Simulation summary

| Crystal | Space group | System | Theory | Result |
|---|---|---|---|---|
| PrPdZn | P-62m | - | r2SCAN meta-GGA | nearest neighbours (Pd–Zn) 2.67 Å; nearest neighbours (Pr–Pd) 3.01 Å |
| SrPtZn2 | Pnma | - | r2SCAN meta-GGA | absorption of a small sphere in water (400 to 700 nm) 20 μm²/μm³; absorption of a small sphere in water (700 to 1350 nm) 5.8 μm²/μm³ |
| MoN2 | P63/mmc | at 10 GPa | r2SCAN meta-GGA | calculated smallest direct gap 1.395 eV |
| ordered MgGa₀.₅Al₁.₅O₄ | R3m | -1.2% biaxial strain parallel to (10-10) | mBJ | calculated band gap 6.0 eV |